Simulation summary

melt-quenched amorphous Hf₂₅.₃Y₁₂.₄O₄₈.₆N₁₃.₇ by r2SCAN+rVV10 (remark: a learned potential made the glass) -> vibrational entropy at 300 K 2.54 k_B per atom, zero-point energy 64.5 meV/atom
amorphous Zr85Hf15 oxide by r2SCAN+rVV10 (remark: a learned potential made the glass) -> vibrational entropy at 300 K 2.26 k_B per atom, zero-point energy 68.2 meV/atom
melt-quenched amorphous silicon-antimony-selenium (16 at.% Si, 20 at.% Sb and 64 at.% Se) by r2SCAN+rVV10 (remark: a learned potential made the glass) -> vibrational entropy at 300 K 4.80 k_B per atom, zero-point energy 30.6 meV/atom
amorphous Al59Si26Zr15 oxide by r2SCAN+rVV10 (remark: a learned potential made the glass) -> vibrational entropy at 300 K 1.70 k_B per atom, zero-point energy 91.4 meV/atom
amorphous cobalt-boron-carbon (67 at.% Co, 28 at.% B and 5 at.% C) by r²SCAN (remark: a learned potential made the glass) -> vibrational entropy at 300 K 2.66 k_B per atom, zero-point energy 57.5 meV/atom
melt-quenched amorphous Al₂₁.₁Hf₁₆.₄Sc₄.₆O₃₀.₇N₂₇.₂ by r2SCAN+rVV10 (remark: a learned potential made the glass) -> vibrational entropy at 300 K 2.01 k_B per atom, zero-point energy 79.6 meV/atom
Si0.83B0.17O0.589N0.884 glass by r2SCAN+rVV10 (remark: a learned potential made the glass; the cells have voids) -> vibrational entropy at 300 K 1.29 k_B per atom, zero-point energy 114 meV/atom
amorphous tungsten-aluminum-nickel (65 at.% W, 19 at.% Al and 16 at.% Ni) by r²SCAN (remark: a learned potential made the glass; some cells are partly ordered) -> vibrational entropy at 300 K 4.07 k_B per atom, zero-point energy 32.7 meV/atom
amorphous Sn34Ga28Zn26Si12 oxide by r2SCAN+rVV10 (remark: a learned potential made the glass) -> vibrational entropy at 300 K 2.37 k_B per atom, zero-point energy 72.0 meV/atom
melt-quenched amorphous Si:H (88 at.% Si and 12 at.% H, ρ = 2.099 g/cm³) by r2SCAN+rVV10 (remark: a learned potential made the glass) -> vibrational entropy at 300 K 2.31 k_B per atom, zero-point energy 75.3 meV/atom
melt-quenched amorphous Zn₃₁.₇In₉.₂Ga₂.₈Si₂.₃O₅₄.₁ by r2SCAN+rVV10 (remark: a learned potential made the glass) -> vibrational entropy at 300 K 2.74 k_B per atom, zero-point energy 61.5 meV/atom
melt-quenched amorphous Ta₁₆.₈Hf₁₃.₇O₆₉.₅ by r2SCAN+rVV10 (remark: a learned potential made the glass) -> vibrational entropy at 300 K 2.47 k_B per atom, zero-point energy 70.1 meV/atom
(ZrO2)0.876(Ta2O5)0.124 glass by r2SCAN+rVV10 (remark: a learned potential made the glass) -> vibrational entropy at 300 K 2.31 k_B per atom, zero-point energy 69.0 meV/atom
melt-quenched amorphous Si₃₈.₄Al₄.₃O₅.₇N₅₁.₆ by r2SCAN+rVV10 (remark: a learned potential made the glass) -> vibrational entropy at 300 K 1.23 k_B per atom, zero-point energy 110 meV/atom
melt-quenched amorphous Zn₃₀.₉Al₁₅.₂O₅₃.₈ by r2SCAN+rVV10 (remark: a learned potential made the glass) -> vibrational entropy at 300 K 2.44 k_B per atom, zero-point energy 70.2 meV/atom
melt-quenched amorphous SiB₀.₃₁₂C₁.₈₁₂ (ρ = 2.629 g/cm³) by r2SCAN+rVV10 (remark: a learned potential made the glass) -> vibrational entropy at 300 K 1.122 k_B per atom, zero-point energy 115 meV/atom
melt-quenched amorphous Ta₁₇.₆Zr₁₂.₈O₆₉.₆ by r2SCAN+rVV10 (remark: a learned potential made the glass) -> vibrational entropy at 300 K 2.38 k_B per atom, zero-point energy 70.5 meV/atom
melt-quenched amorphous In₁₄.₆Hf₉.₉Ga₇.₉Zn₇.₁O₆₀.₆ by r2SCAN+rVV10 (remark: a learned potential made the glass) -> vibrational entropy at 300 K 2.61 k_B per atom, zero-point energy 63.5 meV/atom
melt-quenched amorphous germanium-antimony-selenium (7 at.% Ge, 31 at.% Sb and 62 at.% Se) by r2SCAN+rVV10 (remark: a learned potential made the glass) -> vibrational entropy at 300 K 5.27 k_B per atom, zero-point energy 23.3 meV/atom
amorphous Sb22Ge21As19Se38 by r2SCAN+rVV10 (remark: a learned potential made the glass) -> vibrational entropy at 300 K 4.99 k_B per atom, zero-point energy 25.3 meV/atom
amorphous In56W17Al15Si12 oxide by r2SCAN+rVV10 (remark: a learned potential made the glass) -> vibrational entropy at 300 K 2.43 k_B per atom, zero-point energy 73.6 meV/atom
melt-quenched amorphous Al₁₇.₂La₁₂.₂Hf₈.₈O₆₁.₈ by r2SCAN+rVV10 (remark: a learned potential made the glass) -> vibrational entropy at 300 K 2.36 k_B per atom, zero-point energy 72.0 meV/atom
amorphous Al44Y23Hf19Ti14 oxide by r2SCAN+rVV10 (remark: a learned potential made the glass) -> vibrational entropy at 300 K 2.06 k_B per atom, zero-point energy 77.0 meV/atom
amorphous iron-nickel-silicon-phosphorus (67 at.% Fe, 5 at.% Ni, 10 at.% Si and 18 at.% P) by r²SCAN (remark: a learned potential made the glass) -> vibrational entropy at 300 K 3.31 k_B per atom, zero-point energy 41.9 meV/atom
amorphous cobalt-zirconium-silicon (78 at.% Co, 11 at.% Zr and 11 at.% Si) by r²SCAN (remark: a learned potential made the glass) -> vibrational entropy at 300 K 3.61 k_B per atom, zero-point energy 36.8 meV/atom
melt-quenched amorphous Al₁₅.₅Ta₁₂.₈Hf₅.₄O₆₆.₂ by r2SCAN+rVV10 (remark: a learned potential made the glass) -> vibrational entropy at 300 K 2.08 k_B per atom, zero-point energy 79.1 meV/atom
amorphous Hf51Sr34La15 oxide by r2SCAN+rVV10 (remark: a learned potential made the glass) -> vibrational entropy at 300 K 2.86 k_B per atom, zero-point energy 58.0 meV/atom
amorphous Nb93La7 oxide by r2SCAN+rVV10 (remark: a learned potential made the glass) -> vibrational entropy at 300 K 2.41 k_B per atom, zero-point energy 70.6 meV/atom
melt-quenched amorphous HZO (Zr:Hf = 53:47) by r2SCAN+rVV10 (remark: a learned potential made the glass) -> vibrational entropy at 300 K 2.35 k_B per atom, zero-point energy 67.9 meV/atom
melt-quenched amorphous La₃₀.₃Zr₈.₁O₆₁.₆ by r2SCAN+rVV10 (remark: a learned potential made the glass) -> vibrational entropy at 300 K 3.05 k_B per atom, zero-point energy 51.6 meV/atom
amorphous iron-nickel-hafnium (63 at.% Fe, 23 at.% Ni and 14 at.% Hf) by r²SCAN (remark: a learned potential made the glass) -> vibrational entropy at 300 K 3.85 k_B per atom, zero-point energy 33.6 meV/atom
melt-quenched amorphous Ta₁₄.₅Al₁₁.₈Hf₄.₃Si₂.₃O₆₇.₁ by r2SCAN+rVV10 (remark: a learned potential made the glass) -> vibrational entropy at 300 K 2.18 k_B per atom, zero-point energy 79.5 meV/atom